r²SCAN predicts that TaCuZn2 in P4/mmm has an energy above hull of 51 meV/atom, a cohesive energy of 3.78 eV/atom, a states at Fermi level of 0.34 per eV per atom, an unenhanced Sommerfeld coefficient of 3.24 mJ/(mol K²), a density of 11.05 g/cm³ and a formation energy with spin-orbit coupling of -0.079 eV/atom.
r²SCAN gives monoclinic La8 Rh2 Ru1 in C2/m, monoclinic an energy above hull of 70 meV/atom, a cohesive energy of 4.80 eV/atom, a states at Fermi level of 0.96 per eV per atom, an unenhanced Sommerfeld coefficient of 24.9 mJ/(mol K²) and a density of 6.41 g/cm³.
r²SCAN gives hexagonal Ge1 Mn1 Pu1 in P63/mmc, hexagonal an energy above hull of 0.0 meV/atom, a cohesive energy of 4.00 eV/atom, a states at Fermi level of 1.37 per eV per atom, an unenhanced Sommerfeld coefficient of 9.66 mJ/(mol K²), a density of 10.54 g/cm³ and a formation energy with spin-orbit coupling of -0.551 eV/atom.
r²SCAN predicts that Ni2Ge in P21/m has an energy above hull of 24 meV/atom, a cohesive energy of 4.63 eV/atom, a states at Fermi level of 0.35 per eV per atom, an unenhanced Sommerfeld coefficient of 2.49 mJ/(mol K²) and a density of 8.78 g/cm³.
r²SCAN+rVV10 gives monoclinic I3 Pr3 Ru1 in P21/m, monoclinic (remark: 4f levels left out) an energy above hull of 0.0 meV/atom, a states at Fermi level of 0.10 per eV per atom, an unenhanced Sommerfeld coefficient of 1.61 mJ/(mol K²), a density of 6.10 g/cm³ and a formation energy with spin-orbit coupling of -1.143 eV/atom.
r²SCAN+rVV10 gives trigonal Ag2 Br9 Ca1 Rb3 in P-3m1, trigonal an energy above hull of 55 meV/atom, a cohesive energy of 3.01 eV/atom, a states at Fermi level of 0.26 per eV per atom, an unenhanced Sommerfeld coefficient of 9.3 mJ/(mol K²) and a density of 4.25 g/cm³.
r²SCAN gives rhombohedral Al3 Ge3 Mg1 in R-3, rhombohedral an energy above hull of 58 meV/atom, a cohesive energy of 3.48 eV/atom, a states at Fermi level of 0.26 per eV per atom, an unenhanced Sommerfeld coefficient of 4.27 mJ/(mol K²) and a density of 3.68 g/cm³.
r²SCAN predicts that hexagonal Co5 W1 in P-62m, hexagonal has an energy above hull of 169 meV/atom, a cohesive energy of 5.10 eV/atom, a states at Fermi level of 0.97 per eV per atom, an unenhanced Sommerfeld coefficient of 13.68 mJ/(mol K²), a density of 11.69 g/cm³ and a formation energy with spin-orbit coupling of 0.172 eV/atom.
r²SCAN predicts that monoclinic Ba1 Ge1 Rh1 in P21/c, monoclinic has an energy above hull of 20 meV/atom, a cohesive energy of 4.53 eV/atom, a states at Fermi level of 0.33 per eV per atom, an unenhanced Sommerfeld coefficient of 2.34 mJ/(mol K²) and a density of 6.42 g/cm³.
r²SCAN predicts that orthorhombic Ge1 Mn8 in Fmmm, orthorhombic has an energy above hull of 28 meV/atom, a cohesive energy of 3.35 eV/atom, a states at Fermi level of 0.58 per eV per atom, an unenhanced Sommerfeld coefficient of 12.24 mJ/(mol K²) and a density of 6.40 g/cm³.
r²SCAN gives orthorhombic Cu1 Ga4 Ru1 Sc2 in Amm2, orthorhombic an energy above hull of 28 meV/atom, a cohesive energy of 4.27 eV/atom, a states at Fermi level of 0.52 per eV per atom, an unenhanced Sommerfeld coefficient of 9.84 mJ/(mol K²) and a density of 6.81 g/cm³.
r²SCAN gives tetragonal In1 La5 Mg2 in I4/mmm, tetragonal an energy above hull of 81 meV/atom, a cohesive energy of 3.36 eV/atom, a states at Fermi level of 1.20 per eV per atom, an unenhanced Sommerfeld coefficient of 22.56 mJ/(mol K²) and a density of 5.47 g/cm³.
r²SCAN predicts that tetragonal Au1 Ni2 Pt3 in P4/mmm, tetragonal has an energy above hull of 34 meV/atom, a cohesive energy of 5.03 eV/atom, a states at Fermi level of 0.86 per eV per atom, an unenhanced Sommerfeld coefficient of 12.18 mJ/(mol K²), a density of 17.5 g/cm³ and a formation energy with spin-orbit coupling of -0.063 eV/atom.
r²SCAN gives La7Co2In3 in Cmmm an energy above hull of 55 meV/atom, a cohesive energy of 4.02 eV/atom, a states at Fermi level of 0.71 per eV per atom, an unenhanced Sommerfeld coefficient of 20.2 mJ/(mol K²) and a density of 6.64 g/cm³.
r²SCAN predicts that rhombohedral Au3 Mg4 Sn1 in R-3m, rhombohedral has an energy above hull of 73 meV/atom, a cohesive energy of 3.00 eV/atom, a states at Fermi level of 0.28 per eV per atom, an unenhanced Sommerfeld coefficient of 5.28 mJ/(mol K²), a density of 8.93 g/cm³ and a formation energy with spin-orbit coupling of -0.456 eV/atom.
r²SCAN gives orthorhombic Al6 Hf3 Mn2 in Pmmn, orthorhombic an energy above hull of 60 meV/atom, a cohesive energy of 4.69 eV/atom, a states at Fermi level of 0.42 per eV per atom, an unenhanced Sommerfeld coefficient of 11.0 mJ/(mol K²), a density of 7.29 g/cm³ and a formation energy with spin-orbit coupling of -0.407 eV/atom.
r²SCAN gives rhombohedral Mn2 Y2 Zn15 in R-3m, rhombohedral an energy above hull of 12 meV/atom, a cohesive energy of 2.20 eV/atom, a states at Fermi level of 0.34 per eV per atom, an unenhanced Sommerfeld coefficient of 15.2 mJ/(mol K²) and a density of 7.11 g/cm³.
r²SCAN gives tetragonal Ag1 Ca2 Rh1 in P4/mmm, tetragonal an energy above hull of 73 meV/atom, a cohesive energy of 3.40 eV/atom, a states at Fermi level of 0.32 per eV per atom, an unenhanced Sommerfeld coefficient of 3.04 mJ/(mol K²) and a density of 5.50 g/cm³.
r²SCAN predicts that NiPdPtAl in I-4m2 has an energy above hull of 66 meV/atom, a cohesive energy of 5.11 eV/atom, a states at Fermi level of 0.54 per eV per atom, an unenhanced Sommerfeld coefficient of 5.12 mJ/(mol K²), a density of 11.91 g/cm³ and a formation energy with spin-orbit coupling of -0.596 eV/atom.
r²SCAN gives orthorhombic Fe1 Pt6 Rh5 in Immm, orthorhombic an energy above hull of 23 meV/atom, a cohesive energy of 5.59 eV/atom, a states at Fermi level of 1.19 per eV per atom, an unenhanced Sommerfeld coefficient of 33.6 mJ/(mol K²), a density of 16.68 g/cm³ and a formation energy with spin-orbit coupling of -0.098 eV/atom.
r²SCAN predicts that tetragonal Co2 Pt9 Zn1 in P4/mmm, tetragonal has an energy above hull of 0.0 meV/atom, a cohesive energy of 5.38 eV/atom, a states at Fermi level of 0.79 per eV per atom, an unenhanced Sommerfeld coefficient of 22.3 mJ/(mol K²), a density of 18.41 g/cm³ and a formation energy with spin-orbit coupling of -0.195 eV/atom.
r²SCAN predicts that tetragonal Ag2 Au1 S4 Sn1 in I-42m, tetragonal has an energy above hull of 102 meV/atom, a cohesive energy of 3.20 eV/atom, a states at Fermi level of 0.71 per eV per atom, an unenhanced Sommerfeld coefficient of 13.28 mJ/(mol K²), a density of 5.79 g/cm³ and a formation energy with spin-orbit coupling of -0.171 eV/atom.
r²SCAN gives tetragonal In4 Ti1 Zr5 in P4/mmm, tetragonal an energy above hull of 39 meV/atom, a cohesive energy of 4.61 eV/atom, a states at Fermi level of 0.87 per eV per atom, an unenhanced Sommerfeld coefficient of 20.5 mJ/(mol K²) and a density of 7.36 g/cm³.
r²SCAN+rVV10 gives monoclinic In1 Se6 Sn3 in P21/m, monoclinic an energy above hull of 99 meV/atom, a cohesive energy of 3.34 eV/atom, a states at Fermi level of 0.11 per eV per atom, an unenhanced Sommerfeld coefficient of 2.6 mJ/(mol K²), a density of 5.82 g/cm³ and a formation energy with spin-orbit coupling of -0.408 eV/atom.